{"compound": "monoclinic In2S4Sc", "space_group": "C2/m, No. 12", "system": "gap: HSE06, wavelength: 470, height: 94", "method": "MPB, on r²SCAN with the gap of HSE06", "least pitch of two waveguides at 470 nm [nm]": 399}